Calculated properties

| Formula | Space group | Theory | Result |
|---|---|---|---|
| Cd3Al2GaBi3Te3 | Cm | PBEsol | volume of the unit cell 790.5 Å³; number of formula units Z 2 |
| Ta5Ni | P4/mmm | r²SCAN-L | volume of the unit cell (6 atoms) 101.8 Å³; volume per atom 16.97 Å³ |
| Ba4Hf3TiO11 | P4mm | HSE06 | volume of the unit cell 283.5 Å³; number of atoms in the cell 19 |
| K2C2O4·H2O | C2/c | r²SCAN+rVV10 | volume of the unit cell (44 atoms) 538.1 Å³ |